Simulation summary

MnO$_3$Ti (space group R3c) / derived from displacements and Berry phases for the dielectric response (r2SCAN+U) / frequency of the softest polar mode: 183 1/cm
ScZrPd (space group P4mm) / r2SCAN / number of electrons outside the atoms per formula unit: 0.09
Cu$_3$Ni$_2$Pt$_3$ (space group Immm) / r2SCAN / Bader volume averaged over Ni sites: 10.5 Å³ / Bader volume averaged over Pt sites: 16.9 Å³ / Bader volume averaged over Cu sites: 10.3 Å³
ordered Hg$_{0.8}$Zn$_{0.2}$Se$_{0.2}$Te$_{0.8}$ (space group I$\bar{4}$m2), +1% equibiaxial strain in (001) / HSE06 / computed bandgap: 0.22 eV
C14H11DyN2O11 (space group P-1) / r2SCAN+rVV10 / stiffness matrix element C$_{45}$: 0.8 GPa / stiffness matrix element C$_{46}$: 0.8 GPa / stiffness matrix element C$_{56}$: -6.4 GPa
BrCl$_6$Rb$_3$ (space group Pbam) / r2SCAN+rVV10 / Rb 4p orbital occupancy per atom: 6.0 / VBM-referenced center of mass of the occupied Rb 4p partial DOS: -8.95 eV / Br 4p orbital occupancy per atom: 4.3 / Cl 3p orbital occupancy per atom: 5.5 / VBM-referenced center of mass of the occupied Cl 3p partial DOS: -1.43 eV
LaMg$_2$Rh$_2$ (space group I4/mmm) / r2SCAN / bare intraband plasma frequency ħω_p: 4.18 eV / smallest eigenvalue of the unscreened plasma frequency tensor: 3.59 eV / position of the lowest plasmon resonance: 9.75 eV / Q$_{LSP}$ (−ε′/ε″) at 633 nm: 0.06 / opaque-surface solar absorptance α$_{sol}$: 41 % / daylight transmittance of a 10 nm film: 23 %
CaMg$_2$Sb$_2$ (space group P$\bar{3}$m1) / HSE06 / computed lowest direct bandgap: 2.05 eV / computed E$_{gap}$ with SO coupling: 1.15 eV / theoretical density: 3.88 g/cm^3 / decomposition energy ΔE$_d$ (compound minus competing phases): -95 meV/atom; vs observed: density 3.95 g/cm³ (Al2CaSi2 type, direct density measurement)
CsInSb3As (space group P1), temperature: 600, bands: hse06, carriers: electrons, doping: 19 / phonons at Γ and the response to a field (r2SCAN+rVV10) / static relative permittivity supplied to AMSET: 12.1 / effective polar phonon frequency in energy units: 11 meV
Ca$_2$SSb$_2$Sr$_2$ (space group I4/mmm), fixed Sr$_2$Ca$_2$Bi$_2$S cell / DD-RSH-CAM / computed bandgap: 1.57 eV
Cd$_3$Li (space group Pm$\bar{3}$m), (2 2 1) face / LDA / work function: 4.18 eV
F$_8$GaIn$_2$ (space group C2/m) / r2SCAN (remark: metallic, and in good metals electrons carry most of the heat) / bulk-to-shear modulus ratio: 3.07 / longitudinal sound velocity: 5.28 km/s / transverse sound velocity: 2.51 km/s / average sound velocity: 2.83 km/s / Debye temperature: 363 K / lower limit of lattice thermal conductivity: 1.1 W/(m·K)
Cl$_9$Cs$_3$Mn$_2$Zn (space group R3m) / r2SCAN+U+rVV10 / m*$_{DOS}$ (electrons): 0.80 m_e / effective density of states in the conduction band at 300 K: 1.8e+19 per cm³ / E(next same-spin CB) − E(lowest CB): 0.55 eV / effective mass of a hole (m*$_h$): 5.8 m_e / DOS effective mass m*$_{DOS}$ (holes): 6.8 m_e / valence band effective density of states N$_v$ at 300 K: 4.5e+20 per cm³
CuO$_8$P$_2$Pb$_2$ (space group C2/m) / r2SCAN / energy separation to the next valence band of the same spin: 0.27 eV
Pb$_2$S$_5$Te$_2$Zn$_5$ (space group R3m), fixed Cd$_2$Zn$_5$S$_5$Te$_2$ cell / PET-OMat-S (machine-learned potential) / lowest zone-center optical phonon frequency (negative if imaginary): -38.86 1/cm
Al$_2$MgPt$_9$ (space group P4/mmm) / r2SCAN / real part of the relative permittivity at 633 nm: 7.9 / imaginary part of the dielectric function at 633 nm: 30
C$_6$H$_8$O$_6$ (space group P2$_1$) / r2SCAN+rVV10 / stiffness matrix element C$_{44}$: 19.9 GPa / stiffness matrix element C$_{55}$: 14.0 GPa / stiffness matrix element C$_{66}$: 10.7 GPa / stiffness matrix element C$_{15}$: -1.3 GPa / stiffness matrix element C$_{25}$: 0.0 GPa / stiffness matrix element C$_{35}$: 2.7 GPa
BaTi2F10 (space group C2/c), at 300 K / r2SCAN / third-order anharmonic force in classically sampled thermal configurations as a percent of the harmonic force: 16 / four-phonon scattering as a percentage of all scattering of heat-carrying phonons: 19 / percentage of κ$_{lat}$ carried by phonon coherences: 40
CuMg$_3$Sr (space group Pm$\bar{3}$m) / r2SCAN / site-resolved magnetic moment (Sr): 0.14 μB / site-resolved magnetic moment (Cu): 0.03 μB
AgInMg$_2$Se$_4$ (space group Cm) / GW (G0W0 from r2SCAN) / spectral weight of the quasiparticle peak at the VBM: 0.76 / Z$_{CBM}$: 0.79
Li$_2$O$_4$U (space group Pnma), free holes / HSE06+SOC (remark: The holes are so heavy that they may hop rather than move in bands, which the calculation assumes) / thermopower S with 1e+18 carriers/cm³ at 900 K: 823 uV/K / thermopower S with 1e+19 carriers/cm³ at 900 K: 625 uV/K / thermopower S with 1e+20 carriers/cm³ at 900 K: 427 uV/K / thermopower S with 1e+21 carriers/cm³ at 900 K: 228 uV/K
Ag$_2$CdS$_4$Si (space group Pmn2$_1$) / r2SCAN / one-dimensional r.m.s. amplitude of vibration of silver atoms at 298 K: 0.180 Å / one-dimensional r.m.s. amplitude of vibration of cadmium atoms at 298 K: 0.144 Å / one-dimensional r.m.s. amplitude of vibration of silicon atoms at 298 K: 0.105 Å / one-dimensional r.m.s. amplitude of vibration of sulfur atoms at 298 K: 0.126 Å
Co$_5$Ru (space group Amm2) / r2SCAN / d$_{NN}$(Co–Co): 2.41 Å / d$_{NN}$(Co–Ru): 2.52 Å
Tl2CuBr4 (space group P4/mmm) / r2SCAN+U+rVV10 / distance to the convex hull: 43 meV/atom / theoretical density: 5.64 g/cm^3 / DFT+SOC formation energy: -0.649 eV/atom
Be$_3$Te$_4$Zn (space group P$\bar{4}$3m), Li on the Zn site, at the defect's most favorable μ limit / r2SCAN with HSE06 band edges / E$_{form}$ at the VBM (q = +1): 1.86 eV / E$_{form}$ at the VBM (q = 0): 1.10 eV / E$_{form}$ at the VBM (q = -1): 1.22 eV
AgGa$_2$Lu (space group Cmcm), (0 1 0) face / r2SCAN / work function: 4.34 eV
Mg4In3Ga (space group P4/mmm) / PBEsol / cell volume per atom: 21.5 Å3/atom
AgBi$_6$O$_{20}$P$_4$ (space group P$\bar{1}$) / r2SCAN / electric field gradient V$_{zz}$ at Ag: -6.70 ×10²¹ V/m² / (V$_{xx}$ − V$_{yy}$)/V$_{zz}$ at the Ag site: 0.96
Ca$_2$O$_8$Sn$_3$ (space group C2/m) / r2SCAN+rVV10 / shear modulus G: 52 GPa / E-modulus: 136 GPa
Co$_4$Ge$_6$Mn (space group I$\bar{4}$2m) / r2SCAN / d$_{NN}$(Co–Ge): 2.27 Å / d$_{NN}$(Mn–Co): 2.81 Å
Fe$_4$GaSb (space group P3m1) / r2SCAN+rVV10 / formation energy per atom: 0.11 eV/atom
HfIn$_2$ (space group P4/mmm) / PBEsol / direction-averaged resistivity scaling figure of merit (ρ$_{0λ}$): 11.17 10⁻¹⁶ Ω m² / ab-plane ρ × λ: 9.549 10⁻¹⁶ Ω m² / c-axis resistivity–mean free path product: 16.88 10⁻¹⁶ Ω m² / Hill-averaged Poisson ratio: 0.341 / longitudinal sound velocity v$_l$ (polycrystalline): 3.448 km/s / aggregate shear-wave velocity V$_S$: 1.693 km/s